First-principles data

DFT-r2SCAN run on Mg3NF3 [#221], point defect V_Mg^0, Mg-rich conditions finished: unrelaxed formation energy E_f = 6.88 eV, change in total magnetic moment = 2 μB
r²SCAN+U run on BaYMn2O5 [P4/mmm], neutral Ba vacancy, Ba-rich finished: unrelaxed formation energy E_f = 6.42 eV, change in total magnetic moment = 0.0 μB
r²SCAN+rVV10 run on CdZnSe2 [I-42d], neutral Cd vacancy, Cd-rich finished: unrelaxed formation energy E_f = 4.03 eV, change in total magnetic moment = 0.0 μB
DFT-r2SCAN run on Ta3W [Immm], neutral W vacancy, W-rich finished: unrelaxed formation energy E_f = 3.57 eV, change in total magnetic moment = 0.0 μB
r²SCAN+rVV10 run on Ca5Sb3 [#193], point defect V_Sb^0, Sb-rich conditions finished: unrelaxed formation energy E_f = 4.11 eV, change in total magnetic moment = 1.1 μB
DFT-r2SCAN run on hexagonal perovskite Ba5Nb4O15, point defect V_O^0, O-rich chemical potentials, position 6i, (x, y, z) = (0.16, 0.84, 0.39) finished: unrelaxed formation energy E_f = 6.44 eV, change in total magnetic moment = 0.0 μB
r²SCAN+rVV10 run on ordered InSb0.75As0.25 [#215], point defect V_As^0, As-rich conditions finished: unrelaxed formation energy E_f = 3.28 eV
r²SCAN+rVV10 run on Sr2P2Se6 [#14], point defect V_P^0, P-rich conditions finished: unrelaxed formation energy E_f = 5.55 eV, change in total magnetic moment = 1 μB
DFT-r2SCAN run on Sr6CaZr(BO3)6 [#148], point defect V_Sr^0, Sr-rich conditions finished: unrelaxed formation energy E_f = 10.85 eV, change in total magnetic moment = 2 μB
DFT-r2SCAN run on Gd3GaO6 [#36], point defect V_Gd^0, 8b lattice site, (x, y, z) = (0.19, 0.39, 0.05), Gd-rich chemical potential limit finished: unrelaxed formation energy E_f = 15.19 eV, change in total magnetic moment = 6 μB
DFT-r2SCAN run on Pt3Ge2 [#63], point defect V_Pt^0, 4c position, (x, y, z) = (0, 0.47, 0.25), platinum-rich environment finished: unrelaxed formation energy E_f = 1.02 eV, change in total magnetic moment = 0.0 μB
DFT-r2SCAN run on YCu2Ge2 [#139], point defect V_Ge^0, Ge-rich conditions finished: unrelaxed formation energy E_f = 2.22 eV, change in total magnetic moment = 0.0 μB